First-principles data

| Formula | Symmetry | Case | Method | Result |
|---|---|---|---|---|
| tetragonal Fe₂OF₄ | I4/mmm, no. 139 | - | r2SCAN+U fit to orders, mean field | molecular-field Néel point (fit to ordered spin states) 1152 K |
| orthorhombic CuMnTeI | I2₁2₁2₁, no. 24 | transition: Néel | r2SCAN fit to orders | molecular-field Néel point (fit to ordered spin states) 252 K; θ_CW (fit to energies of magnetic configurations) -252 K; magnon bandwidth W from a fit to the energies of magnetic configurations 26 meV; magnon velocity from energy mapping 11.9 km s⁻¹ |
| tetragonal FeCrI₂F₂ | I4₁22, no. 98 | transition: Néel | r2SCAN+U fit to orders, mean field | molecular-field Néel point (fit to ordered spin states) 67 K |
| orthorhombic sodium iron oxide (NaFeO₂) | Pna2₁, no. 33 | transition: Néel | r2SCAN fit to orders | molecular-field Néel point (fit to ordered spin states) 1671 K; θ_CW (fit to energies of magnetic configurations) -1778 K; magnon bandwidth W from a fit to the energies of magnetic configurations 171 meV; magnon velocity from energy mapping 52.3 km s⁻¹ |